1. NaHF2 (R-3m): HSE06 high-frequency dielectric constant 1.66, optical index n 1.29, optical anisotropy Δn 0.074, reflectance in the transparent region below the gap 0.016, electronic polarizability α_e 2.01 Å³ per formula unit; vs experiment: refractive index = 1.26 (at 589 nm, middle principal value)